- cubic PrN(100)/trigonal HfS2(0001) heterointerface: r2SCAN+rVV10 with HSE06 band edges (remark: 4f levels left out) valence band offset E_v(PrN) − E_v(HfS2) 1.33 eV, conduction band offset E_c(PrN) − E_c(HfS2) -0.09 eV
- silver aluminum selenide (AgAl2Se4) (space group No. 82): r2SCAN+rVV10 stiffness matrix element C16 -5.1 GPa
- WMn8Ru3 (space group P3m1): r²SCAN DOS at E_F 0.79 per eV per atom
- potassium calcium copper chloride (KCaCu2Cl6) (space group No. 2): r2SCAN+U+rVV10 nearest-neighbour bond length d(Cu–Cl) 2.19 Å, nearest-neighbour bond length d(Ca–Cl) 2.71 Å, nearest-neighbour bond length d(K–Cl) 3.04 Å
- strontium platinum silicide (SrPt5Si2) (space group No. 71): r²SCAN ε_2 at 3 eV excluding the intraband (Drude) term 11, ε_2 at 5 eV excluding the intraband (Drude) term 6.2
- intermetallic MgAgZn (space group No. 187): r²SCAN per-atom electron population of the occupied Ag(4d) states 9.9, centre of gravity of the occupied Ag 4d states with respect to the Fermi energy -5.39 eV, per-atom electron population of the occupied Zn(3d) states 10, centre of gravity of the occupied Zn 3d states with respect to the Fermi energy -7.67 eV
- MnBaTeO6 (space group No. 149): r2SCAN+U single-axis rms displacement u_rms (Ba, 0 K) 0.038 Å, single-axis rms displacement u_rms (Mn, 0 K) 0.036 Å, single-axis rms displacement u_rms (Te, 0 K) 0.030 Å, single-axis rms displacement u_rms (O, 0 K) 0.056 Å
- potassium manganese phosphate (space group No. 2): r2SCAN+U shifted to the HSE06 gap static refractive index n(0) 1.59, ion-clamped dielectric constant 2.52, refractive index at a wavelength of 589 nm 1.60, long-wavelength refractive-index anisotropy 0.007, Δn(589 nm) 0.008, Abbe value 62
- intermetallic Ca2Bi (space group No. 139): HSE06 with spin–orbit coupling intrinsic thermopower at 300 K -195 μV K⁻¹, intrinsic thermopower at 600 K -203 μV K⁻¹, intrinsic thermopower at 900 K -192 μV K⁻¹
- tetragonal AgInS2(110)/tetragonal AgInSe2(110) heterointerface, lattice match 2: r2SCAN+rVV10 with HSE06 band edges (remark: not checked against measurements) valence band offset E_v(AgInS2) − E_v(AgInSe2) -0.37 eV, conduction band offset E_c(AgInS2) − E_c(AgInSe2) 0.20 eV
- half-Heusler TiPtGe (space group F-43m): r2SCAN with spin–orbit coupling (remark: The undoped crystal's own electrons and holes change the coefficient by 10 μV/K or more up to 10¹⁹ per cm³ at 900 K, and the second set's often at heavier doping and lower temperature too. Those values hang on the gap, and on giving electrons and holes the same relaxation time) intrinsic conductivity normalised by the relaxation time τ at 600 K 0.00098 ×10¹⁸ per Ω m s, intrinsic conductivity normalised by the relaxation time τ at 900 K 0.040 ×10¹⁸ per Ω m s
- YICl2 (space group No. 12): r2SCAN+rVV10 yttrium electric field gradient (V_zz) -2.04 ×10²¹ V/m², η of the EFG at Y 0.03, iodine electric field gradient (V_zz) -14.5 ×10²¹ V/m², η of the EFG at I 0.09, absolute value of eQV_zz/h at the iodine nucleus 241 MHz, highest-frequency I NQR line 72.0 MHz